Calculated properties

VTeSe in P2/m / HSEsol (remark: doubtful: it includes the strain energy of another functional's geometry) / mixing energy relative to VTe2 and VSe2 in the P-3m1 structure -11.47 meV atom⁻¹